Calculated properties

Q: What does r²SCAN, from the Fermi surface give for tetragonal Sn$_4$As$_3$Se (I4/mmm)?
A: The mean plasma frequency is 5.86 eV.